{"compound": "SnGe2Si3C2", "space_group": "Pm", "method": "DFT (r2SCAN)", "cell volume V (8 atoms) [Å³]": 139.7}
{"compound": "ZrSiO4", "space_group": "F-43m", "method": "SCAN", "cell volume V (24 atoms) [Å³]": 556.8, "volume per atom [Å³]": 23.20}
{"compound": "BiClF8", "space_group": "P2/c", "method": "r²SCAN+D4", "cell volume V [Å³]": 313.0, "number of formula units Z": 2}
{"compound": "Ti4NiAg", "space_group": "P4/mmm", "method": "PET-OMat-S (machine-learned potential)", "cell volume V [Å³]": 96.09, "number of atoms in the cell": 6}
{"compound": "Ti2Hf3Nb2C7", "space_group": "Imm2", "method": "PET-MAD-S 1.6 (machine-learned potential)", "cell volume V (Z = 2) [Å³]": 320.1}
{"compound": "ordered In0.2Al0.8P0.2As0.8", "space_group": "R3m", "method": "PET-OMAD-S (machine-learned potential)", "cell volume V (hexagonal axes) [Å³]": 700.9, "number of atoms in the cell": 30}
{"compound": "TaIr3Al2", "space_group": "P4/mmm", "method": "DFT (r2SCAN)", "cell volume V (6 atoms) [Å³]": 85.02}
{"compound": "BaMnO(BO3)", "space_group": "Pnma", "method": "r²SCAN+U+rVV10", "cell volume V (Z = 4) [Å³]": 352.0}
{"compound": "MgCd3O4", "space_group": "Cmc2_1", "method": "DFT (PBEsol)", "cell volume V [Å³]": 478.8, "number of formula units Z": 4}
{"compound": "C2Cl2FNS", "space_group": "P212121", "method": "PET-MAD-S 1.6+D3(BJ) (machine-learned potential)", "cell volume V (28 atoms) [Å³]": 557.5}
{"compound": "NH4Br", "space_group": "Imm2", "method": "DFT (r2SCAN)", "remark": "doubtful: two programs disagree under PBEsol", "cell volume V (Z = 2) [Å³]": 160.4}
{"compound": "BiB2Se6", "space_group": "P-1", "method": "r²SCAN+rVV10", "cell volume V (Z = 2) [Å³]": 495.2}
{"compound": "ZrTiS6", "space_group": "P-1", "method": "rVV10", "cell volume V [Å³]": 324.5, "number of formula units Z": 2, "volume per atom [Å³]": 20.28}
{"compound": "Cs4RbAgBi2", "space_group": "R-3m", "method": "r²SCAN+rVV10", "cell volume V (hexagonal axes) [Å³]": 1109, "number of atoms in the cell": 24}
{"compound": "CuAl2AsS2", "space_group": "I-4m2", "method": "DFT (r2SCAN)", "cell volume V (12 atoms) [Å³]": 237.5, "volume per atom [Å³]": 19.79}
{"compound": "CuInCl4", "space_group": "I-4", "method": "PET-OMAD-S (machine-learned potential)", "cell volume V [Å³]": 329.1, "number of atoms in the cell": 12}
{"compound": "C16H13Br4N", "space_group": "P-1", "method": "r²SCAN+rVV10", "cell volume V [Å³]": 790.2, "number of formula units Z": 2}
{"compound": "Cs2HgS2", "space_group": "I4/mmm", "method": "r²SCAN+rVV10", "cell volume V (10 atoms) [Å³]": 418.3}
{"compound": "Na2IrTeO6", "space_group": "R3", "method": "DFT (r2SCAN)", "cell volume V (hexagonal axes, 30 atoms) [Å³]": 380.4}
{"compound": "Hf2TiNi3PdAs4", "space_group": "Pm", "method": "DFT (r2SCAN)", "cell volume V (11 atoms) [Å³]": 175.4}
{"compound": "ScZrZn2", "space_group": "Cmcm", "method": "DFT (r2SCAN)", "cell volume V [Å³]": 294.1, "number of atoms in the cell": 16}
{"compound": "Rb2AgInCl6 double perovskite", "space_group": "Fm-3m", "method": "DFT (PBE)", "cell volume V (40 atoms) [Å³]": 1173}
{"compound": "Pt5AgP2", "space_group": "Immm", "method": "DFT (r2SCAN)", "cell volume V [Å³]": 254.2, "number of atoms in the cell": 16}
{"compound": "GeCr2SiTe6", "space_group": "R3", "method": "PBE+D3(BJ)", "cell volume V (hexagonal axes) [Å³]": 792.7, "number of formula units Z": 3, "volume per atom [Å³]": 26.42}
{"compound": "Hf2ZrN2", "space_group": "C2/m", "method": "HSE12+SOC", "cell volume V (10 atoms) [Å³]": 139.7}
{"compound": "YSc2HfS6", "space_group": "R3", "method": "DFT (r2SCAN)", "cell volume V (hexagonal axes, Z = 3) [Å³]": 662.4}
{"compound": "Sr3(AsO4)2", "space_group": "R-3m", "method": "DFT (r2SCAN)", "cell volume V (hexagonal axes) [Å³]": 542.5, "number of atoms in the cell": 39}
{"compound": "Zr2FeAl3", "space_group": "P63/mmc", "method": "DFT (r2SCAN)", "cell volume V (Z = 2) [Å³]": 203.8}
{"compound": "YCuGe", "space_group": "P-6m2", "method": "DFT (PBEsol)", "cell volume V [Å³]": 55.63, "number of atoms in the cell": 3, "volume per atom [Å³]": 18.54}
{"compound": "InGaSeTe", "space_group": "Fmmm", "method": "DFT (PBEsol)", "cell volume V [Å³]": 856.7, "number of formula units Z": 8}
{"compound": "MgYRh", "space_group": "Pnma", "method": "r²SCAN+SOC", "cell volume V [Å³]": 246.7, "number of atoms in the cell": 12}
{"compound": "LuZnSi", "space_group": "P-6m2", "method": "DFT (r2SCAN)", "cell volume V (3 atoms) [Å³]": 55.20, "volume per atom [Å³]": 18.40}